Calculated properties

Within DFT (LDA), Pd2NiSi6 in P-3m1 is found to have a unit cell volume of 132.6 Å³ and a number of atoms in the cell of 9.

Within DFT-HSE06, KBiW₂O₈ (potassium bismuth double tungstate) in No. 15 is found to have a cell volume V of 666.2 Å³ and a number of formula units Z of 4.

Zr₃Ti₂Pt₃ in No. 193 was studied in DFT-r2SCAN, where its volume of the conventional unit cell equals 294.6 Å³ and its number of atoms in the cell equals 16.

Within MACE-MPA-0 (machine-learned potential), BaZnSe₂ in No. 84 is found to have a cell volume V of 295.1 Å³ and a number of atoms in the cell of 8.

BaCaNiF6 in P-31c was studied in r²SCAN+U, where its unit cell volume (18 atoms) equals 302.4 Å³.

Ta₃CN₂ in No. 38 was studied in SevenNet-l3i5 (machine-learned potential), where its cell volume (Z = 2) equals 140.5 Å³ and its volume per atom equals 11.71 Å³.

Within PET-OMat-S+D3(BJ) (machine-learned potential), Sn₅S₆Se₄ in No. 12 is found to have a unit cell volume of 718.9 Å³ and a number of formula units Z of 2.

YAsSb in No. 129 was studied in PET-OMat-S (machine-learned potential), where its volume of the unit cell (6 atoms) equals 151.3 Å³.

Within r²SCAN+U, NiHfF₆ in No. 148 is found to have a cell volume (hexagonal axes, 24 atoms) of 339.6 Å³.

Within DFT-r2SCAN, SrMg₆Y in No. 123 is found to have a volume of the conventional unit cell of 221.3 Å³ and a number of formula units Z of 1.

CaLa₃C in No. 164 was studied in r²SCAN+rVV10, where its conventional cell volume equals 635.8 Å³, its number of atoms in the cell equals 20 and its volume per atom equals 31.79 Å³.

Within r²SCAN+D4, B19 TiPd in Pmma is found to have a unit-cell volume of 61.72 Å³ and a number of atoms in the cell of 4.